DFT results

Compound, Space group, Theory, Result
LiZnAs (lithium zinc arsenide), "P63mc, No. 186", PET-OMAD-S (machine-learned potential), unit cell volume 97.80 Å³; number of formula units Z 2
LaSeS, Cm, r2SCAN, volume of the unit cell (12 atoms) 339.2 Å³
AlAu3Sr2, "Pmm2, No. 25", PBEsol, cell volume 147.7 Å³; number of formula units Z 1
Au2S (gold(I) sulfide), "Pn-3m, No. 224", optB88-vdW, unit cell volume 150.4 Å³; number of formula units Z 2; volume per atom 25.06 Å³